TiNb2C2 [No. 166] was studied in r2SCAN, Reuss's bound at 300 K, where its bulk modulus (Reuss bound) at 300 K calculated with r²SCAN equals 228.6 GPa.

Within r2SCAN, Reuss's bound at 300 K, YZrAs2 [R-3m] is found to have a bulk modulus (Reuss bound) at 300 K calculated with r²SCAN of 98.8 GPa.